{"formula": "tetragonal LiBe₂PbGe", "sg": "P4/nmm, #129", "xc": "PET-MAD-S 1.6 (machine-learned potential)", "unit cell volume (Z = 2) [Å³]": 167.9}
{"formula": "tetragonal ordered Si₁.₅Ge₀.₅C", "sg": "I4̄m2, #119", "xc": "PET-OMAD-S (machine-learned potential)", "unit cell volume (12 atoms) [Å³]": 158.3}
{"formula": "rhombohedral Pb₆HgSTe₆", "sg": "R3m, #160", "xc": "MACE-MPA-0 (machine-learned potential)", "unit cell volume (hexagonal axes) [Å³]": 1397, "number of atoms in the cell": 42}
{"formula": "rhombohedral Zr₂Ir₃Al₂", "sg": "R3̄m, #166", "xc": "mBEEF", "unit cell volume (hexagonal axes) [Å³]": 358.3, "number of atoms in the cell": 21}
{"formula": "orthorhombic HfMnCo", "sg": "Imma, #74", "xc": "SevenNet-0 (machine-learned potential)", "remark": "not the ground state", "unit cell volume (Z = 4) [Å³]": 168.1, "volume per atom [Å³]": 14.01}
{"formula": "monoclinic Sc₆Zr₃SO₂", "sg": "C2/m, #12", "xc": "DFT-HSE06", "unit cell volume [Å³]": 456.6, "number of atoms in the cell": 24, "volume per atom [Å³]": 19.03}
{"formula": "orthorhombic TaWNb", "sg": "Amm2, #38", "xc": "DFT-r2SCAN", "unit cell volume (12 atoms) [Å³]": 206.0, "volume per atom [Å³]": 17.17}
{"formula": "hexagonal Ti₃Pd₃Si₂Ge", "sg": "P6̄, #174", "xc": "DFT-PBEsol", "unit cell volume [Å³]": 132.5, "number of formula units Z": 1}
{"formula": "orthorhombic FePt₃B₂", "sg": "Fmm2, #42", "xc": "SevenNet-l3i5 (machine-learned potential)", "remark": "doubtful: it relaxed to a cell whose proportions differ from the given one's by over 8%", "unit cell volume [Å³]": 284.5, "number of atoms in the cell": 24}
{"formula": "tetragonal TaNbSn₄", "sg": "I422, #97", "xc": "HSE12s", "unit cell volume [Å³]": 265.4, "number of formula units Z": 2, "volume per atom [Å³]": 22.12}
{"formula": "tetragonal LaBiOSe₂", "sg": "P4/nmm, #129", "xc": "r²SCAN+rVV10", "unit cell volume (Z = 2) [Å³]": 248.8, "volume per atom [Å³]": 24.88}
{"formula": "CoSi", "sg": "Pnma", "xc": "DFT-r2SCAN", "unit cell volume [Å³]": 90.79, "number of atoms in the cell": 8, "volume per atom [Å³]": 11.35}
{"formula": "trigonal Sc₆SnPbS", "sg": "P3m1, #156", "xc": "DFT-PBEsol", "unit cell volume [Å³]": 193.2, "number of formula units Z": 1, "volume per atom [Å³]": 21.46}
{"formula": "orthorhombic ordered NbAs₀.₅P₀.₅", "sg": "Imm2, #44", "xc": "PET-OMat-S (machine-learned potential)", "unit cell volume [Å³]": 408.4, "number of atoms in the cell": 24}
{"formula": "tetragonal NaLa₂Y₁₁N₁₃", "sg": "P4/mmm, #123", "xc": "DFT-r2SCAN", "unit cell volume [Å³]": 439.3, "number of atoms in the cell": 27}
{"formula": "hexagonal Sr₂LaN₂", "sg": "P6₃/mmc, #194", "xc": "r²SCAN+rVV10", "unit cell volume (Z = 2) [Å³]": 249.4}
{"formula": "PdAuSb4", "sg": "P2/m", "xc": "DFT-r2SCAN", "unit cell volume [Å³]": 151.1, "number of atoms in the cell": 6, "volume per atom [Å³]": 25.18}
{"formula": "trigonal MgMn₃Se₃Te", "sg": "P3m1, #156", "xc": "MACE-MPA-0 (machine-learned potential)", "remark": "not the ground state", "unit cell volume (8 atoms) [Å³]": 225.1}
{"formula": "monoclinic NbMoWPt₂Si₆", "sg": "Cm, #8", "xc": "DFT-PBEsol", "unit cell volume [Å³]": 314.6, "number of atoms in the cell": 22}
{"formula": "trigonal Ge₂As₂Te₅", "sg": "P3̄m1, #164", "xc": "r²SCAN+D4", "unit cell volume [Å³]": 246.8, "number of atoms in the cell": 9}
{"formula": "tetragonal InGa₂N₃", "sg": "I4̄m2, #119", "xc": "PET-OMat-S (machine-learned potential)", "unit cell volume [Å³]": 157.2, "number of formula units Z": 2}
{"formula": "tetragonal TaRh", "sg": "P4/mmm, #123", "xc": "AM05", "unit cell volume [Å³]": 30.75, "number of atoms in the cell": 2, "volume per atom [Å³]": 15.38}
{"formula": "Hf2NiSb", "sg": "P21/m", "xc": "DFT-r2SCAN", "unit cell volume (Z = 2) [Å³]": 153.8}
{"formula": "monoclinic ThCu₅Sb₃", "sg": "P2₁/m, #11", "xc": "r²SCAN+rVV10", "unit cell volume [Å³]": 350.3, "number of atoms in the cell": 18, "volume per atom [Å³]": 19.46}